Simulation summary

Q: What does r2SCAN+rVV10 give for monoclinic Na4CuAuAs2 (C2/m, no. 12)?
A: The volume of the unit cell (16 atoms) is 336.3 Å³.

Task: estimate the r2SCAN result for orthorhombic Zn2Hg3SeTe4 (Imm2, no. 44).
Answer: volume of the unit cell (20 atoms) 628.4 Å³

Q: What does PBE+D3(BJ) give for monoclinic In3Ga3S2Se4 (Cm, no. 8)?
A: The volume of the unit cell is 617.9 Å³ and the number of formula units Z is 2.

Task: estimate the r2SCAN result for Mn2Co5SiB2 (P4/mbm).
Answer: volume of the unit cell (20 atoms) 197.0 Å³

Task: estimate the r2SCAN result for hexagonal NaSn2 (P6/mmm, no. 191).
Answer: volume of the unit cell (Z = 1) 78.39 Å³

Q: What does MACE-MPA-0 (machine-learned potential) give for monoclinic InGa3AsSb3 (Cm, no. 8)?
A: The volume of the unit cell (16 atoms) is 387.1 Å³ and the volume per atom is 24.19 Å³.

Q: What does LAK give for trigonal NiPt (P-3m1, no. 164) (remark: doubtful)?
A: The volume of the unit cell (Z = 2) is 57.04 Å³.

Task: estimate the rVV10 result for hexagonal NbCoAg (P63/mmc, no. 194).
Answer: volume of the unit cell 93.72 Å³ and number of formula units Z 2

Q: What does MS-PBEl give for orthorhombic MgHfAs (Fmmm, no. 69)?
A: The volume of the unit cell is 480.9 Å³, the number of atoms in the cell is 24 and the volume per atom is 20.04 Å³.

Q: What does PET-OMat-S (machine-learned potential) give for orthorhombic RuCoNi3Al5 (Amm2, no. 38)?
A: The volume of the unit cell is 245.8 Å³, the number of atoms in the cell is 20 and the volume per atom is 12.29 Å³.

Q: What does PBEsol give for orthorhombic ScY2N3 (Immm, no. 71)?
A: The volume of the unit cell is 159.5 Å³ and the number of atoms in the cell is 12.

Q: What does GAM give for tetragonal URuAl5 (P4/mmm, no. 123) (remark: not the ground state; doubtful)?
A: The volume of the unit cell (7 atoms) is 126.3 Å³.